DFT results

ferroelectric thiourea (CH<sub>4</sub>N<sub>2</sub>S) by r²SCAN+rVV10 → energy above hull 19 meV/atom, cohesive energy 3.97 eV/atom, density 1.51 g/cm³